r2SCAN+rVV10 run on LuCs3As2(100) (space group Pccm) finished: surface energy = 0.22 J/m²
PBE run on Pt2B2O(112) (space group I4/mmm) finished: surface energy = 1.12 J/m²
r2SCAN run on Pt5Si2(311) (space group C2/c) finished: surface energy = 1.49 J/m²
LDA run on NaAg4Br5 (space group C2/m), (100) surface, 12.0 Å film (remark: doubtful: it includes the strain energy of another functional's geometry) finished: surface energy = 0.33 J/m²
r2SCAN+rVV10 run on BaPb3 (space group Pm-3m), (110) surface finished: surface energy = 0.55 J/m²
PBE run on BiNa3O4(100) (space group I-42m), 10.5 Å thick film finished: surface energy = 0.67 J/m²
LDA run on GaAl7 (space group R-3m), (11-20) surface, 6.9 Å film finished: surface energy = 1.06 J/m²
PBEsol run on WTiN(11-20) (space group P3m1), 7.5 Å thick film (remark: doubtful: it includes the strain energy of another functional's geometry) finished: surface energy = 3.00 J/m²
PBEsol run on B2 AlIr(110), 8.5 Å thick film finished: surface energy = 2.17 J/m²
r2SCAN+D4 run on thorium nitride chloride(001) (space group P4/nmm) finished: surface energy = 0.36 J/m²
r2SCAN+rVV10 run on Tl2NaF4(110) (space group C2/m) finished: surface energy = 0.39 J/m²
r2SCAN+rVV10 run on molybdenum dinitride(10-12) (space group P-6m2) (remark: may be polar) finished: surface energy = 2.83 J/m²
r2SCAN run on Ca3Cu2Si2 (space group Immm), (001) surface finished: surface energy = 0.51 J/m²
r2SCAN run on MoZrP(10-10) (space group P-62m) finished: surface energy = 2.33 J/m²
PBE run on ThAcN2(0001) (space group R-3m) finished: surface energy = 1.05 J/m²
PET-OMat-S (machine-learned potential) run on GaBN2(11-20) (space group P3m1), 8.6 Å thick film finished: surface energy = 0.40 J/m²
r2SCAN+rVV10 run on Pt2IrY5As2(010) (space group Cmcm) finished: surface energy = 0.85 J/m²
r2SCAN run on HfThAs(001) (space group I4/mmm) finished: surface energy = 1.10 J/m²
r2SCAN+rVV10 run on omeiite (OsAs2) (space group Pnnm), (001) surface finished: surface energy = 2.09 J/m²
r2SCAN run on PbSi2Ge3 (space group Imm2), (010) surface, 12.2 Å film (remark: doubtful: it includes the strain energy of another functional's geometry) finished: surface energy = 1.13 J/m²
r2SCAN run on TiSi31 (space group I-43m), (411) surface (remark: may be polar) finished: surface energy = 1.47 J/m²
r2SCAN+rVV10 run on BaAu2 (space group P6/mmm), (10-11) surface finished: surface energy = 0.69 J/m²
PBE run on CaCuP (space group P63/mmc), (11-20) surface, 6.1 Å film finished: surface energy = 1.11 J/m²
PBE run on copper monoxide(101) (space group P4_2/mmc), 7.6 Å thick film finished: surface energy = 0.80 J/m²
r2SCAN+rVV10 run on 3C-SiC (space group F-43m), (111) surface (remark: may be polar) finished: surface energy = 4.48 J/m² [lab value: SiC (phase not stated): mean surface energy = 2.8 J/m² (ceramic)]
r2SCAN+rVV10 run on LaB2C2(101) (space group P4/mbm) finished: surface energy = 1.94 J/m²
PBEsol run on PdPtSi2(010) (space group P2_1/m), 3.6 Å thick film (remark: doubtful: it includes the strain energy of another functional's geometry) finished: surface energy = 1.56 J/m²
SevenNet-l3i5 (machine-learned potential) run on Ba2CaMoO6 (space group Fm-3m), (110) surface, 11.8 Å film finished: surface energy = 0.81 J/m²
PBE run on Ti3Sn (space group Cmcm), (001) surface, 4.7 Å film finished: surface energy = 1.52 J/m²
r2SCAN+rVV10 run on LaNCl(001) (space group C2/m) finished: surface energy = 0.11 J/m²
r2SCAN run on B2 ScCd (space group Pm-3m), (100) surface finished: surface energy = 1.39 J/m²
r2SCAN+rVV10 run on Cu4Cs2O3(001) (space group C2/m) finished: surface energy = 0.22 J/m²